Simulation summary

crystal; space group; functional; remark; result
Ca(SH)2; P-3m1; the RPA on formation and cohesion (on r²SCAN's orbitals); -; "ΔE_f^RPA -1.04 eV/atom; E_coh (RPA) 3.38 eV/atom"
Mg3ZnS4; P-43m; the RPA on formation and cohesion (on r²SCAN's orbitals); -; "ΔE_f^RPA -1.53 eV/atom; E_coh (RPA) 3.55 eV/atom"
In3Te4; R-3m; the RPA on formation and cohesion (on r²SCAN's orbitals); from fcc In; ΔE_f^RPA -0.36 eV/atom
La4As3; I-43d; the RPA on formation and cohesion (on r²SCAN's orbitals); from grey As; ΔE_f^RPA -1.40 eV/atom
Ca2PH; R-3m; the RPA on formation and cohesion (on r²SCAN's orbitals); -; "ΔE_f^RPA -0.89 eV/atom; E_coh (RPA) 3.09 eV/atom"